Computed values

Compound	Symmetry	Functional	Cell volume (12 atoms) [Å³]	Volume per atom [Å³]
LaYCu₄	#71	r²SCAN	232.6	19.38